With r2SCAN, we obtain for Rh₂CuZn [#12] a volume of the conventional unit cell (Z = 2) of 105.4 Å³ and a volume per atom of 13.17 Å³.

Calculations on RbKHfCl₆ [#82] with PBEsol yield a volume of the conventional unit cell (Z = 2) of 510.6 Å³ and a volume per atom of 28.37 Å³.

With r2SCAN+D4, we obtain for SrCa₂O₃ [#71] a volume of the conventional unit cell (12 atoms) of 188.3 Å³.

With MACE-MPA-0 (machine-learned potential), we obtain for Ba₂Ni₃P₃ [#71] a volume of the conventional unit cell (32 atoms) of 668.2 Å³.

Calculations on Cu₃In₄Sn [#99] with optB88-vdW yield a volume of the conventional unit cell (8 atoms) of 167.6 Å³ and a volume per atom of 20.94 Å³.

Calculations on MgCd₃S₄ [#38] with WC yield a volume of the conventional unit cell of 391.3 Å³ and a number of formula units Z of 2.

Calculations on BiSc₇In₂₄S₄₈ [#146] with HSE06 yield a volume of the conventional unit cell (hexagonal axes, Z = 3) of 5302 Å³.

Calculations on Pb8S7Se [Fmm2] with LDA yield a volume of the conventional unit cell (64 atoms) of 1558 Å³.

With rev-vdW-DF2, we obtain for In3GaTe4 [P3m1] a volume of the conventional unit cell of 277.5 Å³, a number of formula units Z of 1 and a volume per atom of 34.68 Å³.

Calculations on La₂Yb₂Sb₃ [#139] with r2SCAN yield a volume of the conventional unit cell (Z = 4) of 917.8 Å³.

With r2SCAN, we obtain for La₂PdAu₃Si₄ [#115] a volume of the conventional unit cell of 193.8 Å³ and a number of formula units Z of 1.

With PBEsol, we obtain for Mg₂ZnCdO₄ [#82] a volume of the conventional unit cell of 204.6 Å³, a number of formula units Z of 2 and a volume per atom of 12.79 Å³.

With r2SCAN, we obtain for Mn₃FeAl₂B₄ [#8] (remark: doubtful) a volume of the conventional unit cell (Z = 2) of 182.3 Å³.

Calculations on TiVO₄ [#26] with PBEsol yield a volume of the conventional unit cell (Z = 2) of 130.3 Å³.

With PET-OMAD-S (machine-learned potential), we obtain for HfNb4 [R-3m] a volume of the conventional unit cell (hexagonal axes) of 272.7 Å³ and a number of formula units Z of 3.

Calculations on Ta₃CoGa₂C [#227] with PBE yield a volume of the conventional unit cell of 1556 Å³ and a number of atoms in the cell of 112.